First-principles data

Crystal, Symmetry, System, Functional, Remark, Result
Ba1 In2 Se2 Te2, Cccm, -, r2SCAN+rVV10 shifted to the HSE06 gap, -, theoretical onset above band gap 0.46 eV; onset of direct absorption at 10 per μm 2.96 eV; direct absorption at 589 nm 0.00 per μm; efficiency of an ideal solar cell 0.5 μm thick by direct absorption 7.2 %
Cu2 S1 Se3 Sn1 Zn1, P1, -, r2SCAN + spin-orbit coupling, "The undoped crystal's own electrons and holes change the coefficient by 10 μV/K or more up to 10¹⁸ per cm³ at 300 K, up to 10¹⁹ at 600 K and up to 10²⁰ at 900 K, and the second set's often at heavier doping and lower temperature too. Those values, of which some even have their sign reversed, hang on the gap, and on giving electrons and holes the same relaxation time. r2SCAN usually makes a gap too narrow. HSE06 gives these bands a gap of 0.86 eV", undoped Seebeck coefficient (300 K) -241 μV/K; undoped Seebeck coefficient (600 K) -116 μV/K; undoped Seebeck coefficient (900 K) -87 μV/K
MgCrO4·11H2O, P-1, -, r2SCAN+rVV10 shifted to the HSE06 gap, -, onset of direct absorption at 1 per μm 4.65 eV; theoretical onset above band gap 0.00 eV; onset of direct absorption at 10 per μm 4.73 eV; direct absorption at 589 nm 0.00 per μm; efficiency of an ideal solar cell 0.5 μm thick by direct absorption 0.0 %
Ir8 Si1 Ta2, P4/mmm, -, DFT-r2SCAN, -, volume 14.8 Å³/atom
CaAg2F8, P4/mcc, -, DFT-HSE06, -, theoretical band gap 3.42 eV
Fe1 Ga2 Pd1, P4/mmm, -, DFT-r2SCAN, -, resistivity times mean free path along worst axis 34.4 ×10⁻¹⁶ Ω m²
cubic BaTe (100)/cubic InP (110) heterostructure, -, -, r2SCAN+rVV10 with HSE06 band edges, -, valence offset (film less substrate) -0.0173 eV; conduction offset (film less substrate) 0.644 eV
FeB-type HfSi, -, pressure: 5 GPa, PET-OMAD-S (machine-learned potential), -, lowest optical phonon at the zone centre (negative if imaginary) 112.9 cm⁻¹
Ra2ZnSb2, Ibam, -, r2SCAN+rVV10, -, energy above hull 0.0 meV/atom; cohesive energy 3.09 eV/atom; density 6.66 g/cm³; formation energy with spin-orbit coupling -0.970 eV/atom
Au1 In2 Mg2, I4/mmm, -, DFT-r2SCAN, -, unscreened plasma energy of free electrons 8.53 eV; least unscreened plasma energy over polarisations 7.96 eV; lowest plasmon 10.41 eV; plasmonic quality −ε1/ε2 at 633 nm 2.6; sunlight absorbed by an opaque piece 12 %; daylight through a 10 nm film 20 %
Ge1 Ni1 Sr1, Pnma, -, DFT-r2SCAN, -, elastic constant (C44) 35.4 GPa; elastic constant (C55) 27.2 GPa; elastic constant (C66) 13.0 GPa
In2 Mg1 Pd1 Pt2 Zr3, Amm2, -, DFT-r2SCAN, -, colour CIELAB (L*) 80; colour CIELAB (a*) 0.00; colour CIELAB (b*) 6; colour CIELAB (C*) 6